DFT (r2SCAN) gives rhombohedral Hf8C5N3 (space group R-3m) an entropy of lattice vibrations at 50 K of 21 J/(mol K), an entropy of lattice vibrations at 100 K of 90 J/(mol K), an entropy of lattice vibrations at 200 K of 222 J/(mol K), an entropy of lattice vibrations at 298 K of 333 J/(mol K), an entropy of lattice vibrations at 600 K of 573 J/(mol K) and an entropy of lattice vibrations at 1000 K of 766 J/(mol K).

DFT (r2SCAN) predicts that orthorhombic Mg2RuH4 (space group Cmcm) has an entropy of lattice vibrations at 50 K of 4.2 J/(mol K), an entropy of lattice vibrations at 100 K of 20.3 J/(mol K), an entropy of lattice vibrations at 200 K of 59.5 J/(mol K), an entropy of lattice vibrations at 298 K of 93.8 J/(mol K), an entropy of lattice vibrations at 600 K of 175.0 J/(mol K) and an entropy of lattice vibrations at 1000 K of 248.5 J/(mol K).

DFT (r2SCAN) predicts that AgVOF4 (space group P21/c) has an entropy of lattice vibrations at 50 K of 29.4 J/(mol K), an entropy of lattice vibrations at 100 K of 71.4 J/(mol K), an entropy of lattice vibrations at 200 K of 140.7 J/(mol K), an entropy of lattice vibrations at 298 K of 193.2 J/(mol K), an entropy of lattice vibrations at 600 K of 301.0 J/(mol K) and an entropy of lattice vibrations at 1000 K of 386.4 J/(mol K).

r2SCAN+rVV10 gives rhombohedral NaBa3TaS6 (space group R-3c) an entropy of lattice vibrations at 50 K of 47 J/(mol K), an entropy of lattice vibrations at 100 K of 138 J/(mol K), an entropy of lattice vibrations at 200 K of 283 J/(mol K), an entropy of lattice vibrations at 298 K of 382 J/(mol K), an entropy of lattice vibrations at 600 K of 568 J/(mol K) and an entropy of lattice vibrations at 1000 K of 706 J/(mol K).

r2SCAN+U gives rhombohedral CsNiF3 (space group R-3m) an entropy of lattice vibrations at 50 K of 17.0 J/(mol K), an entropy of lattice vibrations at 100 K of 48.5 J/(mol K), an entropy of lattice vibrations at 200 K of 105.5 J/(mol K), an entropy of lattice vibrations at 298 K of 147.5 J/(mol K), an entropy of lattice vibrations at 600 K of 229.5 J/(mol K) and an entropy of lattice vibrations at 1000 K of 292.0 J/(mol K).

DFT (r2SCAN) gives rhombohedral In3SnO6 (space group R-3) an entropy of lattice vibrations at 50 K of 16 J/(mol K), an entropy of lattice vibrations at 100 K of 59 J/(mol K), an entropy of lattice vibrations at 200 K of 153 J/(mol K), an entropy of lattice vibrations at 298 K of 230 J/(mol K), an entropy of lattice vibrations at 600 K of 388 J/(mol K) and an entropy of lattice vibrations at 1000 K of 511 J/(mol K).

DFT (r2SCAN) predicts that Heusler ScAu2In has an entropy of lattice vibrations at 50 K of 42.8 J/(mol K), an entropy of lattice vibrations at 100 K of 90.4 J/(mol K), an entropy of lattice vibrations at 200 K of 151.6 J/(mol K), an entropy of lattice vibrations at 298 K of 190.0 J/(mol K), an entropy of lattice vibrations at 600 K of 258.8 J/(mol K) and an entropy of lattice vibrations at 1000 K of 309.6 J/(mol K).

DFT (r2SCAN) predicts that cubic TaW7 (space group Im-3m) has an entropy of lattice vibrations at 50 K of 16.0 J/(mol K), an entropy of lattice vibrations at 100 K of 76.0 J/(mol K), an entropy of lattice vibrations at 200 K of 184.0 J/(mol K), an entropy of lattice vibrations at 298 K of 256.8 J/(mol K), an entropy of lattice vibrations at 600 K of 392.8 J/(mol K) and an entropy of lattice vibrations at 1000 K of 493.6 J/(mol K).

r2SCAN+rVV10 predicts that monoclinic Ag2CdSiTe3Se (space group Cm) has an entropy of lattice vibrations at 50 K of 80.8 J/(mol K), an entropy of lattice vibrations at 100 K of 166.4 J/(mol K), an entropy of lattice vibrations at 200 K of 281.6 J/(mol K), an entropy of lattice vibrations at 298 K of 356.0 J/(mol K), an entropy of lattice vibrations at 600 K of 491.2 J/(mol K) and an entropy of lattice vibrations at 1000 K of 592.8 J/(mol K).

DFT (r2SCAN) predicts that tetragonal Ba4Sn3O10 (space group I4/mmm) has an entropy of lattice vibrations at 50 K of 32 J/(mol K), an entropy of lattice vibrations at 100 K of 122 J/(mol K), an entropy of lattice vibrations at 200 K of 292 J/(mol K), an entropy of lattice vibrations at 298 K of 425 J/(mol K), an entropy of lattice vibrations at 600 K of 692 J/(mol K) and an entropy of lattice vibrations at 1000 K of 901 J/(mol K).

r2SCAN+rVV10 gives hexagonal Mo2Se3S (space group P-6m2) an entropy of lattice vibrations at 50 K of 10.8 J/(mol K), an entropy of lattice vibrations at 100 K of 42.6 J/(mol K), an entropy of lattice vibrations at 200 K of 109.8 J/(mol K), an entropy of lattice vibrations at 298 K of 160.2 J/(mol K), an entropy of lattice vibrations at 600 K of 259.2 J/(mol K) and an entropy of lattice vibrations at 1000 K of 334.2 J/(mol K).

DFT (r2SCAN) predicts that A15 V3Al has an entropy of lattice vibrations at 50 K of 5.2 J/(mol K), an entropy of lattice vibrations at 100 K of 26.4 J/(mol K), an entropy of lattice vibrations at 200 K of 71.6 J/(mol K), an entropy of lattice vibrations at 298 K of 106.0 J/(mol K), an entropy of lattice vibrations at 600 K of 172.0 J/(mol K) and an entropy of lattice vibrations at 1000 K of 222.0 J/(mol K).